Simulation summary

La3YNi4 (Cm, no. 8) / LAK (remark: doubtful: it includes the strain energy of another functional's geometry) / energy of mixing ΔE_mix (reference states: LaNi and YNi, both in space group Cmcm) 10.10 meV atom⁻¹